At the r2SCAN meta-GGA level, Sc4CuAu3 in R-3m shows a unscreened plasma energy of free electrons of 4.74 eV, a least unscreened plasma energy over polarisations of 4.52 eV, a lowest plasmon of 12.17 eV, a plasmonic quality −ε1/ε2 at 633 nm of 0.55, a sunlight absorbed by an opaque piece of 41 % and a daylight through a 10 nm film of 59 %.
At the r2SCAN meta-GGA level, Hf3Pd2Al4 in C2/m shows a unscreened plasma energy of free electrons of 3.23 eV, a least unscreened plasma energy over polarisations of 2.81 eV, a lowest plasmon of 15.89 eV, a sunlight absorbed by an opaque piece of 46 %, a daylight through a 10 nm film of 27 % and a width of hyperbolic range of 0.00 eV.